First-principles data

r2SCAN meta-GGA run on K3FeO2 (space group P41212, tetragonal) finished: effective mass of holes in the c direction = 5.9 mₑ
r2SCAN meta-GGA run on Ta2WAu (space group Cmmm, orthorhombic) finished: interband contribution to ε2 at 3 eV = 17, interband contribution to ε2 at 5 eV = 14
DFT (PBEsol) run on WRu3Al2 (space group P4/mmm, tetragonal) finished: lowest ω_opt(Γ) (< 0 if imaginary) = 108.5 cm^-1
r2SCAN's bands fitted to HSE06's (with spin-orbit coupling) run on Si2BP (space group I-42d, tetragonal), temperature: 900, bands: hse06, carriers: electrons, doping: 19 finished: bandgap of the input band structure (HSE06 with SOC) = 0.92 eV